| Crystal | experiment | Theory | Electronic permittivity | Ionic permittivity | Refractive index | Birefringence | Reflectance below the gap | Electronic polarisability [Å³ per formula unit] |
|---|---|---|---|---|---|---|---|---|
| hexagonal dysprosium sesquioxide | Dy2O3 (C, Ia-3): refractive index = 1.974 (at 589 nm); Dy2O3 (phase not stated): electronic permittivity = 3.42 (optical-region permittivity, evaporated thin film, amorphous or polycrystalline) | DFT (r2SCAN) | 4.17 | 14.5 | 2.04 | 0.041 | 0.117 | 8.24 |